CsLuCdBr6 (space group P312) by PBEsol → cell volume V (9 atoms) 350.7 Å³, volume per atom 38.96 Å³
Al31Ge2Sb15As16 (space group P1) by HSEsol → unit-cell volume (Z = 1) 1618 Å³